Calculated properties

CaMnSb2 [#129] was studied in rev-vdW-DF2 (remark: not the ground state), where its total magnetic moment equals 2.98 μB/formula unit.
Ga2SO2(SO4)2F2 [P1] was studied in r2SCAN+rVV10, where its total magnetic moment equals 0.00 μB/formula unit.
Within DFT-r2SCAN, PaPuV2O8 [#1] is found to have a total magnetic moment of 7.00 μB/formula unit.
Within DFT-r2SCAN, Sr2CuSn3 [#69] is found to have a total magnetic moment of 0.00 μB/formula unit.